First-principles data

With GGA-PBEsol, we obtain for the (001) surface of Ta2Sn (space group I4/mmm) (9.0 Å film) a surface energy γ of 3.58 J/m^2.
Calculations on Zn2CuY2 (space group Immm, no. 71) with r²SCAN yield an ωp of 3.71 eV, a root mean square (RMS) electron velocity on the Fermi surface of 3.73 ×10⁵ m/s, an electrical resistivity times electron MFP of 14.8 ×10⁻¹⁶ Ω m², a minimum plasma frequency of 3.04 eV, a largest principal value of ωp of 4.02 eV and a ρλ along the most favorable axis of 12.6 ×10⁻¹⁶ Ω m².
Calculations on non-crystalline Hf0.64Al0.36O0.781N0.693 with r2SCAN+rVV10 (remark: a learned potential made the glass; this method failed its lab check; its conductivities tend to be low) yield a kAF (T = 100 K) of 0.352 W/(m·K), a kAF (T = 150 K) of 0.493 W/(m·K), a kAF (T = 200 K) of 0.611 W/(m·K), a kAF (T = 250 K) of 0.703 W/(m·K), a kAF (T = 400 K) of 0.862 W/(m·K) and a kAF (T = 500 K) of 0.914 W/(m·K).
Calculations on InZn2Pd4Ti (space group P4/mmm, no. 123) with r²SCAN yield a ρλ along the worst axis of 19.3 ×10⁻¹⁶ Ω m².
Calculations on HfAg2F7 (space group C2/c, no. 15) with r²SCAN yield an elastic stiffness constant C46 of 4.0 GPa.
With vdW-DF2, we obtain for theta-Al13Fe4 (space group C2/m, no. 12) a longitudinal wave velocity vl of 7.20 km/s, a shear wave velocity of 4.22 km/s and a ΘD of 565 K.
Calculations on TaYCa2O6 (space group Pc, no. 7) with r²SCAN yield an elastic stiffness constant C46 of 2.1 GPa.
With HSE, we obtain for a vacant S site (VS) in ScBiS3 (space group P21/m, no. 11) (Wyckoff position 2e at (0.73, 0.25, 0.97)) (remark: further charges may be stable) a (0/2+) charge transition level above the VBM of 0.83 eV and a (0/2+) charge transition level below the CBM of 0.99 eV.
Calculations on monoclinic double perovskite strontium cobalt tungstate (T = 600 K) with r2SCAN+U yield a frequency at 50% cumulative lattice thermal conductivity for 100 nm grains of 66 1/cm and a frequency at 90% cumulative lattice thermal conductivity for 100 nm grains of 401 1/cm.
With PET-OMat-S (machine-learned potential), we obtain for Al4GaPt(110) surface (space group I41/amd, no. 141) (thickness t = 6.3 Å) a surface energy γ of 1.10 J/m^2.
Calculations on ordered W0.5Mo0.5S2 (space group Cmm2, no. 35) with r2SCAN+rVV10 (remark: elastically unstable) yield an elastic stiffness constant C44 of -7.9 GPa, an elastic stiffness constant C55 of 90.9 GPa and an elastic stiffness constant C66 of 24.5 GPa.
With r²SCAN, we obtain for Fe3TaTi2 (space group P4/mmm, no. 123) a Fermi-level DOS projected onto Ti 3d orbitals (per eV per Ti atom) of 0.36, a Fermi-level DOS projected onto Ta 5d orbitals (per eV per Ta atom) of 0.42 and a Fermi-level DOS projected onto Fe 3d orbitals (per eV per Fe atom) of 0.42.
With r2SCAN+SOC, we obtain for PtCa2As2(001) surface (space group C2/m, no. 12) (thickness t = 9.6 Å) a mean density of states in a window of roughly ±0.2 eV centred on EF of 0.540 states/eV per atom.
With r²SCAN, we obtain for Rh5RuTa4 (space group P-1, no. 2) an interband ε2 at 0.5 eV of 80, an interband ε2 at 0.75 eV of 51, an interband ε2 at 1 eV of 37, an interband ε2 at 1.25 eV of 33, an interband ε2 at 1.5 eV of 31 and an interband ε2 at 2 eV of 31.
Calculations on Mo4La5O16 (space group P1, no. 1) with HSE yield a calculated band gap of 1.54 eV.
With HSE06+D3, we obtain for C4H4O2 (space group P21, no. 4) a calculated minimum direct band gap of 5.045 eV.